{"compound": "Ti2InAlC", "space_group": "#123", "method": "GGA-PBEsol", "unit cell volume (5 atoms) [Å³]": 72.50}